Simulation summary

r²SCAN predicts that ZnBeO2 (zinc beryllium oxide) (space group No. 92) has a net magnetic moment of 0.00 μB per formula unit.
r²SCAN gives Ca3LaGaSb4 (calcium lanthanum gallium antimonide) (space group No. 47) a magnetic moment per formula unit of 0.00 μB.
r2SCAN+D4 gives hexagonal molybdenum ditelluride a total spin moment of 0.00 μB per formula unit.
r²SCAN gives Ba2Ti3O8 (barium titanium oxide) (space group No. 65) a total spin moment of 0.00 μB/formula unit.
r²SCAN gives cubic lanthanum cobaltite a magnetic moment of 0.00 μB/formula unit.
r²SCAN gives the Sc-Fe-Ga compound Sc8FeGa2 (space group No. 12) a net magnetic moment of 2.98 μB per formula unit.
GGA-PBEsol predicts that the Mn-Fe-Pd compound MnFePd (space group No. 156) (remark: not the ground state) has a total magnetic moment of 6.51 μB per formula unit.
r2SCAN+rVV10 gives RbTe4 (rubidium telluride) (space group No. 57) a total spin moment of 0.00 μB per formula unit.
GGA-PBE gives Ti3CN (space group No. 160) a net magnetic moment of 0.40 μB per formula unit.
r²SCAN gives VPd3 (space group P63/mmc) a net moment of 0.00 μB/formula unit.
r2SCANh predicts that lutetium oxide (space group No. 167) has a total spin moment of 0.00 μB/formula unit.
GGA-PBEsol gives the Cr-Al compound CrAl3 (space group No. 139) (remark: not the ground state) a total magnetic moment of 2.05 μB/formula unit.
r²SCAN gives ZrNbCAs (space group No. 187) a magnetic moment of 0.00 μB/formula unit.
r2SCAN+rVV10 predicts that Ba2GdO3I (space group No. 129) has a total spin moment of 0.00 μB per formula unit.
GGA-PBE gives the Y-In compound Y2In (space group No. 194) a magnetic moment of 0.44 μB/formula unit.
optB86b-vdW gives ZrBi2H (zirconium bismuth hydride) (space group No. 160) a total spin moment of 0.00 μB per formula unit.
optB88-vdW predicts that Mn3B4 (manganese boride) (space group No. 71) has a total spin moment of 2.12 μB/formula unit.
r²SCAN gives Ag3TeS (space group P-1) a net moment of 0.00 μB/formula unit.
PBE+D3(BJ) predicts that CeBiSe2Cl2 (space group No. 99) (remark: another spin order may be lower) has a magnetic moment of 0.91 μB per formula unit.
r²SCAN gives LaMn3AlN4 (space group Pmm2) a magnetic moment of 1.11 μB/formula unit.
r²SCAN gives the Rh-In-Al-Sn compound Rh6InAl4Sn (space group No. 47) a net magnetic moment of 0.00 μB per formula unit.
PBEsol+SOC gives Mn2CoGe (space group P4/mmm) a net moment per formula unit of 5.15 μB.
r²SCAN predicts that Sr4LaBiSe4 (strontium lanthanum bismuth selenide) (space group No. 87) has a net moment per formula unit of 0.00 μB.
HISS gives the Mn-Au-In compound MnAu2In (space group No. 47) a magnetic moment per formula unit of 0.00 μB.